AlAsInSb (P3m1); r2SCAN+D3(BJ); unit cell volume: 113.8 Å³; number of atoms in the cell: 4; volume per atom: 28.46 Å³
bct elemental tin (I4/mmm); PBE; unit cell volume: 55.84 Å³; number of atoms in the cell: 2
CSSc4Se2 (P2/m); r2SCAN; unit cell volume: 141.8 Å³; number of formula units Z: 1
CuMn2Se4Sn (I-42m); PBE; unit cell volume: 407.5 Å³; number of formula units Z: 2
AsB6NP4 (P3m1); PBEsol; unit cell volume: 131.9 Å³; number of formula units Z: 1; volume per atom: 10.99 Å³
HfNi2TiW2 (Imm2); MS1; unit cell volume: 181.7 Å³; number of formula units Z: 2; volume per atom: 15.14 Å³
AsBrLi2Na2 (R3m); PET-MAD-S 1.6 (machine-learned potential); unit cell volume (hexagonal axes, Z = 3): 458.1 Å³
PbHfO3 (R3m); PET-OMat-S (machine-learned potential); unit cell volume (hexagonal axes): 219.0 Å³; number of atoms in the cell: 15
C15 MgZn2 (Fd-3m); PBE; unit cell volume (Z = 8): 389.2 Å³
B2 ScZn; PET-OMat-S (machine-learned potential); unit cell volume: 37.73 Å³; number of atoms in the cell: 2
AsCa4OSb (I4mm); vdW-DF; unit cell volume: 355.1 Å³; number of atoms in the cell: 14
TaTiW2 (Imm2); PET-OMat-S (machine-learned potential); unit cell volume: 133.7 Å³; number of atoms in the cell: 8
Ag2Mn3 (I4/mmm); optB86b-vdW (remark: doubtful); unit cell volume: 140.0 Å³; number of formula units Z: 2
Sn3Si2 (R3m); PBEsol; unit cell volume (hexagonal axes): 853.6 Å³; number of formula units Z: 6; volume per atom: 28.45 Å³
CuO4RbV (P31c); PBE+U; unit cell volume (Z = 2): 254.1 Å³; volume per atom: 18.15 Å³
ZnSiAs2 (zinc silicon diarsenide) (Pna21); PBEsol; unit cell volume: 342.3 Å³; number of formula units Z: 4; volume per atom: 21.40 Å³
Cd2Na3O6Sb (Fddd); r2SCAN; unit cell volume (Z = 8): 1197 Å³
CrMn3Zn4 (P4/mmm); PBEsol (remark: not the ground state); unit cell volume: 103.1 Å³; number of atoms in the cell: 8
Ca2Zn6SiGe (Amm2); r2SCAN; unit cell volume: 365.1 Å³; number of atoms in the cell: 20
Mo5Pt2Ti (P-4m2); r2SCAN; unit cell volume (8 atoms): 124.2 Å³; volume per atom: 15.53 Å³
Au5Cu2Hg (I4/mmm); r2SCAN+SOC; unit cell volume (Z = 2): 262.2 Å³
CuNi (Pmma); HSE12; unit cell volume (4 atoms): 44.50 Å³
Sc3VCo4 (R-3m); PBEsol; unit cell volume (hexagonal axes, Z = 3): 332.4 Å³
CdMgSSe (R3m); PBE; unit cell volume (hexagonal axes): 250.3 Å³; number of atoms in the cell: 12
Si3GeO8 (C2); rigid-ion Morse (force field); unit cell volume: 347.7 Å³; number of formula units Z: 2; volume per atom: 14.49 Å³
Br2NbTe2 (C2/m); r2SCAN+rVV10; unit cell volume (Z = 4): 586.4 Å³
CoW3 (Fm-3m); LDA; unit cell volume: 226.2 Å³; number of atoms in the cell: 16
LiNaO2 (P-6m2); r2SCAN; unit cell volume: 43.61 Å³; number of formula units Z: 1; volume per atom: 10.90 Å³
Ag2LiPdZr8 (I4/mmm); HSE06; unit cell volume: 500.5 Å³; number of formula units Z: 2
O6SnTiZn2 (R3); r2SCAN+rVV10; unit cell volume (hexagonal axes, 30 atoms): 323.2 Å³; volume per atom: 10.77 Å³
SrV2O6 (strontium metavanadate) (C2/m); r2SCAN; unit cell volume (Z = 2): 276.7 Å³
AlGa3Ge4O14 (P1); r2SCAN; unit cell volume: 262.7 Å³; number of atoms in the cell: 22